DFT results

Co2PdGe2 (P4/mbm); r²SCAN; energy above hull 141 meV/atom; cohesive energy 4.34 eV/atom; states at Fermi level 0.48 per eV per atom; unenhanced Sommerfeld coefficient 5.70 mJ/(mol K²); density 9.63 g/cm³
Zr8CoNi2 (I4/mmm); r²SCAN; energy above hull 114 meV/atom; cohesive energy 5.52 eV/atom; states at Fermi level 0.86 per eV per atom; unenhanced Sommerfeld coefficient 22.3 mJ/(mol K²); density 6.89 g/cm³
Sc2Ti2O7 (C2/m); r²SCAN; mean linear thermal expansion coefficient at 300 K 2.293 10⁻⁶/K; mean Grüneisen parameter at 300 K 0.420; heat capacity at constant pressure at 300 K 203.3 J/(mol K); entropy at 298.15 K 190.2 J/(mol K)
Zr2CoPt (Amm2); r²SCAN; energy above hull 72 meV/atom; cohesive energy 6.14 eV/atom; states at Fermi level 0.68 per eV per atom; unenhanced Sommerfeld coefficient 6.36 mJ/(mol K²); density 10.13 g/cm³; formation energy with spin-orbit coupling -0.690 eV/atom